{"formula": "Pb3SnSeSTe2", "sg": "Cm", "case": "1 + 1 superlattice", "xc": "r2SCAN", "D_calc [g/cc]": 7.373, "avg. NN distance rNN [angstrom]": 2.956, "a-axis lattice constant [angstrom]": 14.96, "b-axis length [angstrom]": 4.421, "cell length c [angstrom]": 7.617, "conventional unit cell angle β [°]": 98.38}
{"formula": "Ni3GeS4", "sg": "Amm2", "xc": "r2SCAN", "D_calc [g/cc]": 4.711, "avg. NN distance rNN [angstrom]": 2.183}
{"formula": "tetragonal intermetallic La2Pt4AgSn3", "sg": "P-4m2, No. 115", "xc": "r2SCAN", "D_calc [g/cc]": 11.3}
{"formula": "glassy Ti0.65Pb0.19Nb0.16Ox", "xc": "r2SCAN+rVV10", "remark": "a learned potential made the glass", "material density [g/cc]": 5.14}
{"formula": "trigonal intermetallic Sc2AgGa3", "sg": "P3m1, No. 156", "xc": "r2SCAN", "D_calc [g/cc]": 6.131, "avg. NN distance rNN [angstrom]": 2.669, "a-axis lattice constant [angstrom]": 4.337, "cell length c [angstrom]": 6.768, "average of the 10 shortest interatomic distances from the Ag site [angstrom]": 2.845}
{"formula": "orthorhombic intermetallic V3Mo2Ru", "sg": "Cmmm, No. 65", "xc": "r2SCAN", "D_calc [g/cc]": 8.84, "energy above the convex hull of competing phases [meV/atom]": 3, "cohesive energy of the solid [eV atom⁻¹]": 5.52, "density of states at the Fermi level [per eV per atom]": 0.55}
{"formula": "tetragonal Al5La5MoO18Sr", "sg": "P4mm, No. 99", "xc": "r2SCAN", "D_calc [g/cc]": 6.42, "energy above the convex hull of competing phases [meV/atom]": 28, "cohesive energy of the solid [eV atom⁻¹]": 6.63, "density of states at the Fermi level [per eV per atom]": 0.03}
{"formula": "monoclinic CPt3Te", "sg": "Pm, No. 6", "xc": "r2SCAN+rVV10", "D_calc [g/cc]": 13.47, "energy above the convex hull of competing phases [meV/atom]": 73, "cohesive energy of the solid [eV atom⁻¹]": 5.79, "density of states at the Fermi level [per eV per atom]": 0.75}
{"formula": "glassy Ta0.75Ga0.25Ox", "xc": "r2SCAN+rVV10", "remark": "a learned potential made the glass", "material density [g/cc]": 7.104, "elastic modulus (E) [GPa]": 89.018, "average number of nearest neighbors per cation": 5.359, "average bond length [angstrom]": 1.948, "energy of formation ΔEf [eV atom⁻¹]": -2.815}
{"formula": "LaVO2F", "sg": "Pnma", "xc": "r2SCAN+U", "D_calc [g/cc]": 6.03, "energy above the convex hull of competing phases [meV/atom]": 139}
{"formula": "LaCd9Al2", "sg": "I41/amd", "xc": "r2SCAN", "D_calc [g/cc]": 7.62, "energy above the convex hull of competing phases [meV/atom]": 89, "cohesive energy of the solid [eV atom⁻¹]": 1.85, "density of states at the Fermi level [per eV per atom]": 0.27}
{"formula": "hexagonal BSi3Tb5", "sg": "P63/mcm, No. 193", "xc": "r2SCAN", "D_calc [g/cc]": 7.25}
{"formula": "orthorhombic lithium barium cadmium phosphide (Li2Ba4Cd3P6)", "sg": "Cmcm, No. 63", "xc": "r2SCAN", "D_calc [g/cc]": 4.77, "energy above the convex hull of competing phases [meV/atom]": -25, "cohesive energy of the solid [eV atom⁻¹]": 3.30}
{"formula": "YInO2", "sg": "R3m", "xc": "r2SCAN", "D_calc [g/cc]": 5.41, "energy above the convex hull of competing phases [meV/atom]": 292, "cohesive energy of the solid [eV atom⁻¹]": 5.56}
{"formula": "tetragonal BiCu2LaO2Te2", "sg": "P4mm, No. 99", "xc": "r2SCAN", "remark": "elastically unstable", "D_calc [g/cc]": 7.89}
{"formula": "tetragonal AsCoO3ScSr2", "sg": "P4/nmm, No. 129", "xc": "r2SCAN", "D_calc [g/cc]": 5.27, "energy above the convex hull of competing phases [meV/atom]": -22, "cohesive energy of the solid [eV atom⁻¹]": 5.51, "density of states at the Fermi level [per eV per atom]": 0.12}